{"formula": "CoVO4", "sg": "C2/m, monoclinic", "xc": "r²SCAN+U", "Co rms displacement from equilibrium along a, ⟨u_a²⟩^(1/2), at 298 K [Å]": 0.051, "√⟨u_b²⟩ of Co at 298 K [Å]": 0.048, "rms displacement of Co along c at 298 K [Å]": 0.053, "V rms displacement from equilibrium along a, ⟨u_a²⟩^(1/2), at 298 K [Å]": 0.051, "√⟨u_b²⟩ of V at 298 K [Å]": 0.059, "rms displacement of V along c at 298 K [Å]": 0.056}